DFT results

At the MACE-MPA-0 (machine-learned potential) level, BaAl2SnO6 (P4/mmm) shows a conventional cell volume (Z = 1) of 113.4 Å³. At the PET-OMat-S (machine-learned potential) level, TiW₂NiSi₄ (#6) (remark: doubtful: it relaxed to a cell whose proportions differ from the given one's by over 8%) shows a conventional cell volume (8 atoms) of 110.9 Å³.